## MgCd3Te4 [I-42m], electrons
HSE06 with spin–orbit coupling results
Seebeck coefficient α for a doping density of 1e+18/cm³ at 900 K: -380 uV/K
Seebeck coefficient α for a doping density of 1e+19/cm³ at 900 K: -194 uV/K
Seebeck coefficient α for a doping density of 1e+20/cm³ at 900 K: -70 uV/K

## orthorhombic Sc3Si5 [Fdd2, no. 43]
r2SCAN results
shear modulus G: 70.9 GPa
Young modulus: 170 GPa
Poisson's ratio (μ): 0.20
volumetric mass density: 3.36 g/cm^3
bulk modulus B: 95.6 GPa
universal elastic anisotropy (AU): 0.15

## rhombohedral AuScF6 [R-3, no. 148]
HSE06 results
D(E) averaged from about 0.2 eV below to about 0.2 eV above EF: 0.895 states/eV per atom

## BaMn2P2 [P-3m1]
PET-OMat-S (machine-learned potential) results
lowest Γ-point phonon frequency excluding acoustic modes (imaginary reported as negative): 100.3 1/cm

## tetragonal BiLaCaSrO6 [P-4n2, no. 118]
r2SCAN shifted to the HSE06 gap results
direct absorption edge (α = 1 μm⁻¹): 4.16 eV
calculated optical absorption onset relative to Eg: 0.09 eV
direct absorption edge (α = 10 μm⁻¹): 4.63 eV
direct optical absorption coefficient α at λ = 589 nm: 0.00 per μm
η_max of an ideal 0.5 μm thick solar cell (direct transitions only): 0.0 %

## cubic Mg4Ag3F12 [Im-3, no. 204]
r2SCAN results
average volume per atom: 12.3 Å³/atom

## rhombohedral YKTeSe [R3m, no. 160]
r2SCAN+rVV10 results
avg. Bader vol. (K): 21.7 Å3
avg. Bader vol. (Y): 16.0 Å3
avg. Bader vol. (Te): 47.9 Å3
avg. Bader vol. (Se): 40.9 Å3

## AgCuCdGeSe4 [I-4]
HSE06 with spin–orbit coupling results
undoped conductivity σ divided by scattering time τ at 600 K: 0.0021 ×10¹⁸ per Ω m s
undoped conductivity σ divided by scattering time τ at 900 K: 0.048 ×10¹⁸ per Ω m s

## rhombohedral Al3In2P5 [R3m, no. 160]
PET-OMat-S (machine-learned potential) results
average volume per atom: 23.0 Å³/atom

## Zr5NiSb3 [P63/mcm], double counting: fixed, bands: r2scan, kelvin: 600
r2SCAN+DMFT at 600 K with a fixed double counting results
percentage of magnetic-ion-derived states at the poorer edge of the DMFT gap Eg, reported as 0 if Eg is zero or set by a wide band: 0.00 %

## Mn3Ti3Sb2O16 [P1]
r2SCAN+U shifted to the HSE06 gap results
589 nm refractive index for polarization 13° off the c-axis: 2.18
refractive index at 589 nm for light polarized at 40° to b: 2.36
n(589 nm) at 17° from the a axis: 2.40

## SrMg4Si2 [P42/mnm]
r2SCAN results
elastic modulus c11: 95.3 GPa
elastic modulus c12: 27.2 GPa
elastic modulus c13: 24.3 GPa
elastic modulus c33: 117 GPa
elastic modulus c44: 37.6 GPa
elastic modulus c66: 28.3 GPa

## SrIr2As2 [I4/mmm]
r2SCAN results
remark: has imaginary modes
most imaginary phonon frequency: -15 1/cm
largest phonon frequency in the Brillouin zone: 265 1/cm

## triclinic PPbF7 [P-1, no. 2]
HSE06 results
remark: doubtful
directional harmonic mean hole mass ⟨1/mh*⟩⁻¹: 3.649 m₀

## tetragonal BeAg2SiS4 (112) [I-4, no. 82]
r2SCAN results
surface energy σ: 0.56 J/m^2

## cubic Lu2SrSe4 [Fd-3m, no. 227]
r2SCAN results
static εr: 11.9

## δ-Al3Pd2 (10-10) [P-3m1, no. 164], 10.9 Å thick film
PBEsol results
surface energy σ: 2.00 J/m^2

## CaGe2O5(010)/MgSe(100) heterostructure
r2SCAN+rVV10 with HSE06 band edges results
valence-band offset (CaGe2O5 minus MgSe): -3.44 eV
conduction-band offset (CaGe2O5 minus MgSe): -1.30 eV

## tetragonal Al6NiIrCu4 [P4mm, no. 99]
SevenNet-l3i5 (machine-learned potential) results
bulk modulus K: 112 GPa

## TmAu [Cmcm]
r2SCAN results
interband ε2 at 0.5 eV: 62
interband ε2 at 0.75 eV: 51
interband ε2 at 1 eV: 41
interband ε2 at 1.25 eV: 37
interband ε2 at 1.5 eV: 25
interband ε2 at 2 eV: 15

## cubic AlMgSc2 [Fm-3m, no. 225]
r2SCAN results
bulk modulus K: 68 GPa

## weberite-type InMgAg2F7, hole carriers
HSE06 with spin–orbit coupling results
remark: The holes are so heavy that they may hop rather than move in bands, which the calculation assumes
max. power factor/τ (T = 300 K): 3.6 ×10¹⁰ W/(m K² s)
max. power factor/τ (T = 600 K): 3.5 ×10¹⁰ W/(m K² s)
max. power factor/τ (T = 900 K): 3.7 ×10¹⁰ W/(m K² s)

## double perovskite yttrium nickel manganite, at 600 kelvin
r2SCAN+U results
size of cubic forces relative to harmonic forces in per cent for classical thermal motion: 20
percent of heat-carrying phonon scattering due to four-phonon processes: 10
coherences' conductivity κC as a percentage of total lattice thermal conductivity: 17

## SrNiSiN [P4/nmm]
r2SCAN results
R(450 nm): 26 %
R(550 nm): 35 %
R(633 nm): 35 %
R(650 nm): 36 %

## monoclinic V4MnK2O12 [P2_1/c, no. 14]
HSE06 results
calculated Eg^dir: 2.58 eV

## rhombohedral MgBi2Te4 [R-3m, no. 166], hole carriers
HSE06 with spin–orbit coupling results
max. power factor/τ (T = 300 K): 14 ×10¹⁰ W/(m K² s)

## rhombohedral indium(II) oxide (InO) [R-3m, no. 166]
PBEsol results
shear modulus G: 51 GPa
Young modulus: 132 GPa

## orthorhombic Na3IBr2 [Immm, no. 71]
HSE06 results
calculated Eg^dir: 4.77 eV
calculated Eg (with SOC): 4.58 eV
calculated spin-orbit-corrected direct band-gap energy: 4.58 eV

## tetragonal Ca2Rb3Cl2F5 [I4/mmm, no. 139]
r2SCAN shifted to the HSE06 gap results
n(E ⊥ c) at 589 nm: 1.52
refractive index nc at 589 nm: 1.53

## Y2CN2O2 [P63/mmc], +0.75% uniaxial strain along [0001]
PET-OMat-S (machine-learned potential) results
ΔE vs. the undeformed cell: 0.432 meV/atom
uniaxial stress (+ tensile, − compressive): 1.332 GPa

## AlAsTe [Pca21], at 600 K
r2SCAN results
size of cubic forces relative to harmonic forces in per cent for classical thermal motion: 23
percent of heat-carrying phonon scattering due to four-phonon processes: 16
coherences' conductivity κC as a percentage of total lattice thermal conductivity: 8

## FeRhCu4 [Amm2]
PBEsol+DMFT results
calculated energy gap: 0.00 eV